rhombohedral CaSnN2 (space group R-3m, no. 166), temperature: 300, carriers: electrons, doping: 19 by AMSET in r²SCAN with spin-orbit coupling → AMSET-calculated electron mobility μ_e at 300 K 713 cm2/V·s, Seebeck coefficient calculated with AMSET at 300 K and an electron concentration of 10¹⁹ cm⁻³ -92 μV/K, maximum n-type power factor at 300 K (AMSET) 5.7 μW/(cm K²)
m-hafnium oxide, Pd interstitial defect (Pd(i)) by DD-RSH-CAM → trap level E_t − E_v (+1/0) 4.06 eV, trap depth E_c − E_t (+1/0) 2.81 eV, trap level E_t − E_v (0/-2) 5.74 eV, trap depth E_c − E_t (0/-2) 1.13 eV